DFT results

PdAgGa3 (C2/m); r2SCAN; Bader partial charge averaged over Pd sites: -0.64 e; Bader partial charge averaged over Ag sites: -0.18 e; Bader partial charge averaged over Ga sites: 0.27 e